Y4ZnGa3 in Pmm2; r2SCAN; E_hull: 22 meV per atom; cohesive energy of the solid: 3.96 eV per atom; D(E_F): 0.67 per eV per atom; Sommerfeld parameter γ from the bare DOS at E_F: 12.64 mJ/(mol K²); crystal density: 5.48 g/cc
As3BaCu4 in P4/mmm, no. 123; r2SCAN; E_hull: 28 meV per atom; cohesive energy of the solid: 3.66 eV per atom; D(E_F): 0.41 per eV per atom; Sommerfeld parameter γ from the bare DOS at E_F: 7.68 mJ/(mol K²); crystal density: 6.79 g/cc
CdFeO4Sn in Imma, no. 74; r2SCAN+U; E_hull: 1 meV per atom; D(E_F): 0.04 per eV per atom; Sommerfeld parameter γ from the bare DOS at E_F: 0.70 mJ/(mol K²); crystal density: 6.38 g/cc; formation energy E_f calculated with spin–orbit coupling (SOC): -1.652 eV per atom
Ir4Ni4Rh3 in Immm, no. 71; r2SCAN; E_hull: 35 meV per atom; cohesive energy of the solid: 5.75 eV per atom; D(E_F): 1.08 per eV per atom; Sommerfeld parameter γ from the bare DOS at E_F: 27.9 mJ/(mol K²); crystal density: 15.45 g/cc; formation energy E_f calculated with spin–orbit coupling (SOC): 0.004 eV per atom
Au3Ca2P in Pmm2, no. 25; r2SCAN; E_hull: 65 meV per atom; cohesive energy of the solid: 3.79 eV per atom; D(E_F): 0.36 per eV per atom; Sommerfeld parameter γ from the bare DOS at E_F: 5.10 mJ/(mol K²); crystal density: 8.78 g/cc; formation energy E_f calculated with spin–orbit coupling (SOC): -0.835 eV per atom
Sc4NiPdCu2 in R-3m; r2SCAN; E_hull: 4 meV per atom; cohesive energy of the solid: 4.56 eV per atom; D(E_F): 0.72 per eV per atom; Sommerfeld parameter γ from the bare DOS at E_F: 13.60 mJ/(mol K²); crystal density: 5.82 g/cc
Fe3NiP2 in Pmc2_1, no. 26; r2SCAN; E_hull: 57 meV per atom; cohesive energy of the solid: 4.56 eV per atom; D(E_F): 0.39 per eV per atom; Sommerfeld parameter γ from the bare DOS at E_F: 5.46 mJ/(mol K²); crystal density: 7.29 g/cc
La2PdPtSn4 in Pm; r2SCAN; E_hull: 4 meV per atom; cohesive energy of the solid: 4.73 eV per atom; D(E_F): 0.38 per eV per atom; Sommerfeld parameter γ from the bare DOS at E_F: 7.20 mJ/(mol K²); crystal density: 8.64 g/cc; formation energy E_f calculated with spin–orbit coupling (SOC): -0.888 eV per atom
HfNi2Sc in Fm-3m, no. 225; r2SCAN; E_hull: 54 meV per atom; cohesive energy of the solid: 5.35 eV per atom; D(E_F): 0.75 per eV per atom; Sommerfeld parameter γ from the bare DOS at E_F: 7.04 mJ/(mol K²); crystal density: 9.03 g/cc; formation energy E_f calculated with spin–orbit coupling (SOC): -0.435 eV per atom
GaPdRh2Sc4 in R-3m, no. 166; r2SCAN; E_hull: 41 meV per atom; cohesive energy of the solid: 5.14 eV per atom; D(E_F): 0.48 per eV per atom; Sommerfeld parameter γ from the bare DOS at E_F: 8.96 mJ/(mol K²); crystal density: 6.68 g/cc
AlTeSe4 in P2/m; r2SCAN+rVV10; E_hull: 80 meV per atom; cohesive energy of the solid: 3.18 eV per atom; D(E_F): 0.30 per eV per atom; Sommerfeld parameter γ from the bare DOS at E_F: 4.20 mJ/(mol K²); crystal density: 5.25 g/cc; formation energy E_f calculated with spin–orbit coupling (SOC): -0.336 eV per atom
CaGeIr2Si in I4mm, no. 107; r2SCAN; E_hull: 0.0 meV per atom; cohesive energy of the solid: 5.86 eV per atom; D(E_F): 0.25 per eV per atom; Sommerfeld parameter γ from the bare DOS at E_F: 2.95 mJ/(mol K²); crystal density: 10.1 g/cc; formation energy E_f calculated with spin–orbit coupling (SOC): -0.865 eV per atom
Al4GaPd in I4_1/amd, no. 141; r2SCAN; E_hull: 0.0 meV per atom; cohesive energy of the solid: 3.92 eV per atom; D(E_F): 0.22 per eV per atom; Sommerfeld parameter γ from the bare DOS at E_F: 3.12 mJ/(mol K²); crystal density: 4.48 g/cc
Al2MgSr6 in Immm, no. 71; r2SCAN; E_hull: 45 meV per atom; cohesive energy of the solid: 2.28 eV per atom; D(E_F): 0.59 per eV per atom; Sommerfeld parameter γ from the bare DOS at E_F: 12.60 mJ/(mol K²); crystal density: 2.69 g/cc
Au2CuTi2 in C2/m, no. 12; r2SCAN; E_hull: 44 meV per atom; cohesive energy of the solid: 4.36 eV per atom; D(E_F): 0.51 per eV per atom; Sommerfeld parameter γ from the bare DOS at E_F: 6.00 mJ/(mol K²); crystal density: 11.56 g/cc; formation energy E_f calculated with spin–orbit coupling (SOC): -0.367 eV per atom
Ca6Au2N in P21/c; r2SCAN; E_hull: 0.0 meV per atom; cohesive energy of the solid: 3.42 eV per atom; D(E_F): 0.44 per eV per atom; Sommerfeld parameter γ from the bare DOS at E_F: 9.45 mJ/(mol K²); crystal density: 4.37 g/cc; formation energy E_f calculated with spin–orbit coupling (SOC): -0.743 eV per atom
Au4MnPd7 in P-1, no. 2; r2SCAN; E_hull: 6 meV per atom; cohesive energy of the solid: 4.00 eV per atom; D(E_F): 0.48 per eV per atom; Sommerfeld parameter γ from the bare DOS at E_F: 13.4 mJ/(mol K²); crystal density: 13.93 g/cc; formation energy E_f calculated with spin–orbit coupling (SOC): -0.204 eV per atom
HfNiRhSn in F-43m, no. 216; r2SCAN; E_hull: 90 meV per atom; cohesive energy of the solid: 5.54 eV per atom; D(E_F): 0.61 per eV per atom; Sommerfeld parameter γ from the bare DOS at E_F: 5.72 mJ/(mol K²); crystal density: 11.85 g/cc; formation energy E_f calculated with spin–orbit coupling (SOC): -0.614 eV per atom
B6LaMo2 in Immm, no. 71; r2SCAN; E_hull: 67 meV per atom; cohesive energy of the solid: 6.33 eV per atom; D(E_F): 0.33 per eV per atom; Sommerfeld parameter γ from the bare DOS at E_F: 6.93 mJ/(mol K²); crystal density: 6.80 g/cc
ThSi2-type Si2Y in I4_1/amd, no. 141; r2SCAN; E_hull: 78 meV per atom; cohesive energy of the solid: 5.05 eV per atom; D(E_F): 0.41 per eV per atom; Sommerfeld parameter γ from the bare DOS at E_F: 2.91 mJ/(mol K²); crystal density: 4.19 g/cc; vs expt.: density = 4.39 g/cm³ (tetragonal, theoretical density)
Sb2ScY3 in Ibam, no. 72; r2SCAN+rVV10; E_hull: 13 meV per atom; cohesive energy of the solid: 4.80 eV per atom; D(E_F): 0.63 per eV per atom; Sommerfeld parameter γ from the bare DOS at E_F: 8.94 mJ/(mol K²); crystal density: 5.75 g/cc; formation energy E_f calculated with spin–orbit coupling (SOC): -0.998 eV per atom
EuBr2F in P63/mmc; r2SCAN+rVV10; E_hull: 41 meV per atom; cohesive energy of the solid: 4.14 eV per atom; D(E_F): 0.92 per eV per atom; Sommerfeld parameter γ from the bare DOS at E_F: 8.64 mJ/(mol K²); crystal density: 5.60 g/cc
Al6FeSi2 in P-62m, no. 189; r2SCAN; E_hull: 94 meV per atom; cohesive energy of the solid: 3.97 eV per atom; D(E_F): 0.19 per eV per atom; Sommerfeld parameter γ from the bare DOS at E_F: 4.14 mJ/(mol K²); crystal density: 3.33 g/cc
AsGeZr4 in P4/mcc, no. 124; r2SCAN; E_hull: 17 meV per atom; cohesive energy of the solid: 5.83 eV per atom; D(E_F): 0.33 per eV per atom; Sommerfeld parameter γ from the bare DOS at E_F: 4.74 mJ/(mol K²); crystal density: 7.13 g/cc
Ni3P2Sc in C2/m, no. 12; r2SCAN; E_hull: 0.0 meV per atom; cohesive energy of the solid: 5.08 eV per atom; D(E_F): 0.49 per eV per atom; Sommerfeld parameter γ from the bare DOS at E_F: 6.96 mJ/(mol K²); crystal density: 6.27 g/cc
VNiPt2 in I4/mmm; r2SCAN; E_hull: 0.0 meV per atom; cohesive energy of the solid: 5.67 eV per atom; D(E_F): 0.79 per eV per atom; Sommerfeld parameter γ from the bare DOS at E_F: 7.44 mJ/(mol K²); crystal density: 15.37 g/cc; formation energy E_f calculated with spin–orbit coupling (SOC): -0.489 eV per atom
HfN3Zr2 in Immm, no. 71; r2SCAN; E_hull: 40 meV per atom; cohesive energy of the solid: 7.28 eV per atom; D(E_F): 0.31 per eV per atom; Sommerfeld parameter γ from the bare DOS at E_F: 4.44 mJ/(mol K²); crystal density: 9.37 g/cc; formation energy E_f calculated with spin–orbit coupling (SOC): -1.922 eV per atom
Pt8Ga2Si in C2/m; r2SCAN; E_hull: 62 meV per atom; cohesive energy of the solid: 5.57 eV per atom; D(E_F): 0.40 per eV per atom; Sommerfeld parameter γ from the bare DOS at E_F: 10.2 mJ/(mol K²); crystal density: 17.01 g/cc; formation energy E_f calculated with spin–orbit coupling (SOC): -0.461 eV per atom
Y2PtGa2 in C2/m; r2SCAN; E_hull: 16 meV per atom; cohesive energy of the solid: 4.93 eV per atom; D(E_F): 0.43 per eV per atom; Sommerfeld parameter γ from the bare DOS at E_F: 5.10 mJ/(mol K²); crystal density: 7.97 g/cc; formation energy E_f calculated with spin–orbit coupling (SOC): -1.007 eV per atom
Ni6IrPd in P4/mmm; r2SCAN; E_hull: 32 meV per atom; cohesive energy of the solid: 4.87 eV per atom; D(E_F): 1.13 per eV per atom; Sommerfeld parameter γ from the bare DOS at E_F: 21.28 mJ/(mol K²); crystal density: 11.55 g/cc; formation energy E_f calculated with spin–orbit coupling (SOC): 0.020 eV per atom
AlVZr in Imma, no. 74; r2SCAN; E_hull: 37 meV per atom; cohesive energy of the solid: 5.01 eV per atom; D(E_F): 0.61 per eV per atom; Sommerfeld parameter γ from the bare DOS at E_F: 4.32 mJ/(mol K²); crystal density: 5.23 g/cc
Ge2IrRhZr2 in Pmc2_1, no. 26; r2SCAN; E_hull: 0.0 meV per atom; cohesive energy of the solid: 6.27 eV per atom; D(E_F): 0.60 per eV per atom; Sommerfeld parameter γ from the bare DOS at E_F: 8.46 mJ/(mol K²); crystal density: 10.3 g/cc; formation energy E_f calculated with spin–orbit coupling (SOC): -0.988 eV per atom